DFT results

K2AuI3Br2 [P-1] by HSE06 hybrid DFT => unit-cell volume 327.3 Å³, number of atoms in the cell 8, volume per atom 40.91 Å³
VB3 [R-3m] by r2SCAN meta-GGA => unit-cell volume (hexagonal axes, Z = 6) 186.4 Å³, volume per atom 7.767 Å³